Computed values

Calculations on Pd12Au6Al in R-3 with r2SCAN yield an average Bader volume of Pd of 15.6 Å^3, an average Bader volume of Au of 17.1 Å^3 and an average Bader volume of Al of 7.3 Å^3.

Calculations on Zr₄C₂Sb in Cmcm, orthorhombic with r2SCAN yield an average Bader volume of Zr of 14.8 Å^3, an average Bader volume of C of 16.0 Å^3 and an average Bader volume of Sb of 30.1 Å^3.

Calculations on Ag₆GaSb in P4/mmm, tetragonal with r2SCAN yield an average Bader volume of Ag of 17.8 Å^3, an average Bader volume of Ga of 15.8 Å^3 and an average Bader volume of Sb of 22.9 Å^3.

With r2SCAN, we obtain for Ta₄Cu₂N in Fd3̄m, cubic an average Bader volume of Ta of 15.1 Å^3, an average Bader volume of Cu of 13.8 Å^3 and an average Bader volume of N of 10.1 Å^3.

With r2SCAN+rVV10, we obtain for Ba₂TaAs₃ in Cmce, orthorhombic an average Bader volume of Ba of 29.5 Å^3, an average Bader volume of Ta of 18.2 Å^3 and an average Bader volume of As of 38.7 Å^3.

Calculations on Zr₃Co₄Ga₂ in C2/m, monoclinic with r2SCAN yield an average Bader volume of Zr of 14.9 Å^3, an average Bader volume of Co of 15.9 Å^3 and an average Bader volume of Ga of 15.9 Å^3.

Calculations on Ca₂Ir₃In₉ in Cmcm, orthorhombic with r2SCAN yield an average Bader volume of Ca of 14.4 Å^3, an average Bader volume of Ir of 25.6 Å^3 and an average Bader volume of In of 21.5 Å^3.

With r2SCAN, we obtain for Ca₂LaAg₂Sn₂ in R3̄m, rhombohedral an average Bader volume of Ca of 16.7 Å^3, an average Bader volume of La of 25.2 Å^3, an average Bader volume of Ag of 28.6 Å^3 and an average Bader volume of Sn of 38.1 Å^3.

With r2SCAN, we obtain for CaB5O7F3 in Cmc21 an average Bader volume of Ca of 11.8 Å^3, an average Bader volume of B of 1.3 Å^3, an average Bader volume of O of 14.6 Å^3 and an average Bader volume of F of 14.8 Å^3.

With r2SCAN+rVV10, we obtain for CrSbS3 in Pnma an average Bader volume of Cr of 9.8 Å^3, an average Bader volume of Sb of 21.2 Å^3 and an average Bader volume of S of 23.6 Å^3.

With r2SCAN, we obtain for AgCrS₂ in R3m, rhombohedral an average Bader volume of Ag of 20.8 Å^3, an average Bader volume of Cr of 9.6 Å^3 and an average Bader volume of S of 21.5 Å^3.

Calculations on C₁₁H₁₅AgCl₂N₂O₆S in P2₁, monoclinic with r2SCAN+rVV10 yield an average Bader volume of Cl of 27.4 Å^3.

Calculations on NbWMoMn in F4̄3m, cubic with r2SCAN yield an average Bader volume of Nb of 13.5 Å^3, an average Bader volume of W of 17.4 Å^3, an average Bader volume of Mo of 16.0 Å^3 and an average Bader volume of Mn of 12.9 Å^3.

Calculations on CdFe3(CO3)4 in P1 with r2SCAN+U yield an average Bader volume of Cd of 14.8 Å^3, an average Bader volume of Fe of 9.8 Å^3, an average Bader volume of C of 2.9 Å^3 and an average Bader volume of O of 12.9 Å^3.

With r2SCAN, we obtain for Mg₈Pt₂Ge in C2/m, monoclinic an average Bader volume of Mg of 7.4 Å^3, an average Bader volume of Pt of 52.5 Å^3 and an average Bader volume of Ge of 46.9 Å^3.

Calculations on TlLaSn₂Cl₈ in P1̄, triclinic with r2SCAN+rVV10 yield an average Bader volume of Tl of 32.8 Å^3, an average Bader volume of La of 21.2 Å^3, an average Bader volume of Sn of 25.8 Å^3 and an average Bader volume of Cl of 32.9 Å^3.

With r2SCAN, we obtain for MgPd₈Pt₂ in C2/m, monoclinic an average Bader volume of Mg of 5.2 Å^3, an average Bader volume of Pd of 15.8 Å^3 and an average Bader volume of Pt of 16.7 Å^3.

Calculations on MnNi₃Zn₂ in P4/mmm, tetragonal with r2SCAN yield an average Bader volume of Mn of 10.8 Å^3, an average Bader volume of Ni of 12.5 Å^3 and an average Bader volume of Zn of 11.3 Å^3.

Calculations on CuCrTiS₄ in Imma, orthorhombic with r2SCAN yield an average Bader volume of Cu of 13.4 Å^3, an average Bader volume of Cr of 9.7 Å^3, an average Bader volume of Ti of 8.9 Å^3 and an average Bader volume of S of 22.7 Å^3.

With r2SCAN+rVV10, we obtain for C₁₂H₂₂Se₂Si₂ in P1̄, triclinic an average Bader volume of Si of 5.2 Å^3, an average Bader volume of C of 12.7 Å^3, an average Bader volume of H of 7.0 Å^3 and an average Bader volume of Se of 37.2 Å^3.

With r2SCAN, we obtain for Zr8Sn2C3N3 in P-3m1 an average Bader volume of Zr of 12.9 Å^3, an average Bader volume of Sn of 27.9 Å^3, an average Bader volume of C of 14.4 Å^3 and an average Bader volume of N of 12.9 Å^3.

Calculations on Li₂TaVS₄ in P6̄m2, hexagonal with r2SCAN yield an average Bader volume of Li of 3.4 Å^3, an average Bader volume of Ta of 13.4 Å^3, an average Bader volume of V of 9.8 Å^3 and an average Bader volume of S of 23.2 Å^3.

Calculations on AgZn₁₄Ga in Amm2, orthorhombic with r2SCAN yield an average Bader volume of Ag of 18.0 Å^3, an average Bader volume of Zn of 14.6 Å^3 and an average Bader volume of Ga of 16.1 Å^3.

Calculations on MgCr₂HfS₆ in R3, rhombohedral with r2SCAN yield an average Bader volume of Mg of 5.6 Å^3, an average Bader volume of Cr of 10.0 Å^3, an average Bader volume of Hf of 12.2 Å^3 and an average Bader volume of S of 25.2 Å^3.